First-principles data

formula	space group	method	result
Tb3NiSi2	Pnma	DFT-r2SCAN	conventional cell volume (24 atoms) 527.0 Å³
BaGe2	C2	DFT-r2SCAN	conventional cell volume (30 atoms) 928.8 Å³; volume per atom 30.96 Å³
MgNiP	Pnma	DFT-r2SCAN	conventional cell volume (12 atoms) 161.2 Å³
ordered Zn0.5Cd0.5Te	Pmn21	DFT-PBEsol	conventional cell volume 245.7 Å³; number of atoms in the cell 8
Ga4AsN3	P-43m	DFT-PBEsol	conventional cell volume (8 atoms) 110.5 Å³
AuPt2Ba	R-3m	DFT-PBEsol	conventional cell volume (hexagonal axes) 297.6 Å³; number of formula units Z 3
ordered Mg0.5Zn0.5S0.875Se0.125	P3m1	DFT-r2SCAN	conventional cell volume 344.1 Å³; number of atoms in the cell 16
C14H11ClN2OS	P-1	r²SCAN+rVV10	conventional cell volume 627.0 Å³; number of atoms in the cell 60; volume per atom 10.45 Å³
Li3NaI4	P3m1	r²SCAN+rVV10	conventional cell volume 262.4 Å³; number of formula units Z 1
AlGa3N2Sb2	Cm	DFT (LDA)	conventional cell volume 288.5 Å³; number of formula units Z 2; volume per atom 18.03 Å³
ZnIrNb2	Pmmm	DFT-r2SCAN	conventional cell volume 63.20 Å³; number of atoms in the cell 4
PdTm2Ge	P21/m	DFT-r2SCAN	conventional cell volume (8 atoms) 174.1 Å³; volume per atom 21.76 Å³